DFT results

Within r²SCAN+D3(BJ), HfNbS4 (P2/m) is found to have a density of states within about 0.2 eV of the Fermi level of 0.398 states/eV per atom. Within r²SCAN, La3Th2UN6 (C2/m) is found to have a field gradient Vzz (Th) of 33.5 ×10²¹ V/m², a field gradient's asymmetry (Th) of 0.06, a quadrupole coupling size (Th) of 2522 MHz and a highest NQR line (Th) of 756 MHz. Within r²SCAN, Na3ScU2N6 (C2/m) is found to have an electron mass (along c) of 4.8 m_e, an electron mass (normal to the bc plane) of 8.9 m_e and an electron mass (along b) of 11 m_e. VCu5 (Cmmm) was studied in r²SCAN (remark: not the ground state), where its lowest optical phonon at the zone centre (negative if imaginary) equals 152.4 cm⁻¹. Ti2Ru3Al (P4/mmm) (+1.2% biaxial strain in the (001) plane) was studied in HSE (remark: doubtful), where its density of states within about 0.2 eV of the Fermi level equals 0.322 states/eV per atom. Within r²SCAN+rVV10, α-zirconium diiodide is found to have an energy of formation of -1.0 eV per atom. In experiments on ZrI2 (phase not stated), the formation enthalpy is -259.41 kJ/mol (298 K). BeZnSi2As4 (C2) was studied in r²SCAN, where its volume equals 20 Å³ per atom. Within r²SCAN, ordered In0.5Ga0.5 (C2/m) is found to have a plasma frequency of 8.92 eV, a rms Fermi velocity of 13.3 ×10⁵ m/s, a resistivity times mean free path of 8.62 ×10⁻¹⁶ Ω m², a lowest plasma frequency of 8.37 eV, a highest plasma frequency of 9.54 eV and a resistivity times mean free path along best axis of 7.86 ×10⁻¹⁶ Ω m². KSrCuF6 (P312) was studied in r²SCAN, where its energy above hull equals 86 meV/atom, its cohesive energy equals 4.11 eV/atom and its density equals 3.52 g/cm³. Within r²SCAN+rVV10, TlBaSeBr (R-3m) is found to have an energy above hull of 86 meV/atom, a cohesive energy of 3.82 eV/atom, a density of 5.66 g/cm³ and a formation energy with spin-orbit coupling of -1.604 eV/atom. Nb4Ru5Zn (P4/mmm) was studied in r²SCAN, where its log moment slope with log volume equals 7.73 and its hydrostatic bulk modulus equals 228 GPa. A Cs vacancy (VCs) in fluoroperovskite cesium calcium fluoride was studied in r²SCAN with HSE06 band edges (remark: further charges may be stable), where its zero phonon line (electron capture at charge 0) equals 7.29 eV, its relaxation energy (electron capture at charge 0) equals 2.91 eV, its mean phonon energy (electron capture at charge 0) equals 44 meV, its lower bound on the Huang Rhys factor (electron capture at charge 0) equals 65.9, its classical barrier to nonradiative capture (electron capture at charge 0) equals 1.64 eV and its emission peak if radiative (electron capture at charge 0) equals 4.38 eV. Within r²SCAN+rVV10, cubic Nb(111) on rhombohedral Al2O3(0001) (remark: this method failed a lab check: work of separation) is found to have a work of separation of 3.25 J/m². C18H26N4O10S2 (P-1) was studied in r²SCAN+rVV10, where its energy above hull equals 157 meV/atom, its cohesive energy equals 4.67 eV/atom and its density equals 1.65 g/cm³. BaPt2Li4 (I4/mmm) was studied in HSE (remark: doubtful: the cell is unstable against strain in DFT), where its elastic constant C11 equals 22.48 GPa, its elastic constant C12 equals 77.93 GPa, its elastic constant C13 equals 29.77 GPa, its elastic constant C33 equals 125.6 GPa and its elastic constant C44 equals 5.78 GPa. Within r²SCAN+rVV10, cubic NaF(100) on cubic BeS(100) is found to have a work of separation of 0.836 J/m², a shortest distance across of 1.56 Å and an interface dipole of -3.32 eV. Within r²SCAN, AgCdGaTe3 (C2221) is found to have a calculated least direct gap of 0.80 eV. Ta3C (R-3m) was studied in r²SCAN, where its permittivity at 633 nm (ε1) equals 1.1 and its permittivity at 633 nm (ε2) equals 19. Within r²SCAN+U, CrSnSbO6 (P42nm) is found to have a net moment of 0.0 μB per atom. LiAgB2S4 (I-4) was studied in rMS-RPBEl, where its hole mass (harmonic mean over directions) equals 1.104 m_e and its energy of mixing from LiBS2 and AgBS2 in the I-42d structure equals -0.356 meV/atom. K4PtO4 (C2/m) was studied in r²SCAN, where its volume equals 19 Å³ per atom. barium metaniobate (BaNb2O6) (Pmma) was studied in derived from a search for surface states (r²SCAN) (remark: may differ on a face or cut of like energy; the crystal distorts in a learned potential), where its share of the crystal's semilocal gap that the face keeps equals 100 %. CaFe2O(BO3)2 (R32) was studied in HSE, where its calculated least direct gap equals 4.50 eV. Within r²SCAN+rVV10, PuOBr2 (Immm) is found to have a mean electron mass of 3.40 electron masses. Within r²SCAN with HSE06 band edges, a Fe dopant on a Sn site (FeSn) in Be2SnGeAs4 (I-4) (remark: further charges may be stable) is found to have a unpaired electrons (charge -1) of 5 and a unpaired electrons (charge -2) of 4. Within r²SCAN, Ca3InP3 (Pnma) (at 600 K) is found to have a frequency below which heat is carried (50%) of 46 cm-1 and a frequency below which heat is carried (90%) of 153 cm-1. Within HSE, LiTlTiF6 (P312) (+3% biaxial strain in the (0001) plane, other dimensions held) is found to have a calculated smallest direct gap of 5.385 eV, an energy relative to the unstrained cell of 4.018 meV/atom and a mean in-plane stress, positive in tension of 1.797 GPa. The Mg–Ga complex (MgSi–GaSi) in alpha-quartz silicon dioxide (P3221) was studied in r²SCAN, where its binding energy (positive if they attract) (Ga_Si(-1) + Mg_Si(-1) → Ga_Si–Mg_Si(-2)) equals -0.50 eV. Within GGA-PBEsol, Cs5AuAs2 (R-3m) is found to have a calculated band gap of 0.8 eV. Within r²SCAN, HfTi5Ru6 (Immm) is found to have an absorption of a small sphere in water (400 to 700 nm) of 6.8 μm²/μm³ and an absorption of a small sphere in water (700 to 1350 nm) of 3.0 μm²/μm³. MgPt5Ga (P4/mmm) was studied in r²SCAN, where its field gradient Vzz (Mg) equals -0.23 ×10²¹ V/m², its field gradient's asymmetry (Mg) equals 0.00, its quadrupole coupling size (Mg) equals 1.12 MHz, its highest NQR line (Mg) equals 0.335 MHz, its field gradient Vzz (Ga) equals -1.62 ×10²¹ V/m² and its field gradient's asymmetry (Ga) equals 0.00. SiBr4 (I-43m) was studied in rev-vdW-DF2, where its calculated smallest direct gap equals 3.762 eV.